Compound  Space group  Theory  Polycrystalline longitudinal sound velocity [km/s]  S-wave velocity VS of the polycrystalline aggregate [km/s]  Elastic Debye temperature [K]
rhombohedral TiVO3  R3c, No. 161  r2SCAN, from the elastic constants  8.31  4.28  656